DFT results

DFT (r2SCAN) run on GaPO3S (P1, No. 1), at 300 K finished: isochoric heat capacity = 1.71 MJ/(m³ K)